First-principles data

crystal & space group & system & method & result \\
\hline
monoclinic YCaF$_{5}$ & C2/c, No. 15 & - & r2SCAN & distance to the next valence band 0.16 eV \\
trigonal Ni$_{2}$AgK$_{3}$Cl$_{9}$ & P-3m1, No. 164 & - & HSE06 & computed band gap 0.00 eV \\
tetragonal Cs$_{2}$PoBr$_{4}$Cl$_{2}$ & I4/mmm, No. 139 & - & r²SCAN+rVV10 & distance to the next valence band 0.42 eV \\
monoclinic Mn$_{3}$Mg$_{2}$O$_{8}$ & C2/m, No. 12 & for T = 600 K & r²SCAN+U & frequency below which heat is carried (50%) 97 cm-1; frequency below which heat is carried (90%) 240 cm-1 \\
TaSb3O8 & P1 & - & r2SCAN & volume 13.3 Å³ per atom \\
La3Mo4O16F & P-1 & interstitial H, in the growth that favours it most & r²SCAN with HSE06 band edges & formation energy with Fermi level at valence band top (charge +1) -2.47 eV; formation energy with Fermi level at valence band top (charge 0) 1.35 eV; formation energy with Fermi level at valence band top (charge -1) 5.72 eV \\
hexagonal CsC$_{6}$ & P6$_{3}$/mmc, No. 194 & - & r2SCAN & permittivity at 633 nm (ε1) -2.5; permittivity at 633 nm (ε2) 0.56 \\
MgBr$_{2}$(0001)/Ca$_{3}$SiO(110) heterointerface & - & - & r²SCAN+rVV10 with HSE06 band edges & valence offset (film less substrate) -5.75 eV; conduction offset (film less substrate) -0.849 eV \\